{"compound": "SrMgPtGe2", "space_group": "I-4m2", "method": "DFT-r2SCAN", "shear modulus μ [GPa]": 48.3, "elastic modulus (E) [GPa]": 120, "Poisson coefficient": 0.25, "ρ_calc [g/cm^3]": 7.33, "K [GPa]": 78.8, "A^U": 0.11}
{"compound": "tetragonal BaPbO3", "space_group": "I4/mcm", "method": "DFT-r2SCAN", "Bader volume averaged over Ba sites [Å^3]": 23.2, "Bader volume averaged over Pb sites [Å^3]": 13.3, "Bader volume averaged over O sites [Å^3]": 14.1}
{"compound": "Cs2ZnH4", "space_group": "I4/mmm", "method": "DFT-r2SCAN", "remark": "without LO-TO splitting", "highest optical phonon frequency at Γ [1/cm]": 1275}
{"compound": "SiPN3", "space_group": "P2_1, No. 4", "method": "DFT-r2SCAN", "me* [m_0]": 0.66}